{"formula": "La3Se4", "sg": "I-43d", "xc": "r2SCAN meta-GGA", "volume of the unit cell (28 atoms) [Å³]": 754.6}
{"formula": "Mg2GeS4", "sg": "Fd-3m", "xc": "r2SCAN meta-GGA", "conventional cell volume (Z = 8) [Å³]": 1095}
{"formula": "Al2GaP3", "sg": "Imm2", "xc": "SevenNet-l3i5+D3(BJ) (machine-learned potential)", "unit cell volume [Å³]": 242.1, "number of atoms in the cell": 12, "volume per atom [Å³]": 20.18}
{"formula": "Ag2O (silver oxide)", "sg": "Fd-3m", "xc": "r²SCAN+rVV10", "cell volume V [Å³]": 836.0, "number of formula units Z": 8}
{"formula": "ZrNH", "sg": "P4/nmm", "xc": "r2SCAN meta-GGA", "volume of the unit cell [Å³]": 70.05, "number of formula units Z": 2}
{"formula": "Co2BC3", "sg": "Fmmm", "xc": "DFT (PBEsol)", "volume of the conventional unit cell [Å³]": 365.6, "number of atoms in the cell": 48}
{"formula": "Sn2BaBr6", "sg": "P21/c", "xc": "HSE06+D3", "cell volume V (36 atoms) [Å³]": 1119}
{"formula": "CuEuF4", "sg": "I4/mcm", "xc": "r2SCAN meta-GGA", "volume of the conventional unit cell [Å³]": 331.4, "number of atoms in the cell": 24}